Computed values

Ti3NbC in C2/m
functional: r2SCAN
remark: metallic, and in good metals electrons carry most of the heat
Pugh's ductility index (B/G): 2.54
longitudinal acoustic velocity: 6.50 km s⁻¹
transverse wave speed cT: 3.30 km s⁻¹
mean sound velocity vm: 3.70 km s⁻¹
θ_Debye: 447 K
κL,min: 1.2 W m⁻¹ K⁻¹

Hf₃Ge₂ in No. 127, -1.2% biaxial strain in the (001) plane
functional: HSE06
average volume per atom: 18.6 A^3/atom

HfBa₂S₄ in No. 139
functional: PET-OMat-S (machine-learned potential)
enthalpy of formation: -1.93 eV atom⁻¹

IrP₃O₉ in No. 2, (001)-oriented surface, half a layer of Ir termination above O, from the bulk band edges
functional: HSE06
surface ionization energy: 6.82 eV